First-principles data

PBE+U gives Li2FeCr3O8 (Cc) (remark: another spin order may be lower) a net moment of 2.00 μB/formula unit. DFT-PBE predicts that Sr2TiCrTe6 (P-3m1) (remark: another spin order may be lower) has a total magnetic moment per formula unit of 2.80 μB. DFT-r2SCAN predicts that Fe5CoRh2 (I4/mmm) has a net magnetic moment of 18.68 μB/formula unit. r2SCAN+rVV10 predicts that Cs3Bi2Ta3O12 (C2/m) has a magnetic moment per formula unit of 0.00 μB.